First-principles data

crystal & space group & method & unit cell volume (3 atoms) [Å³] & volume per atom [Å³] \\
\hline
barium silicide & P6/mmm & DFT-PBE & 76.85 & 25.62 \\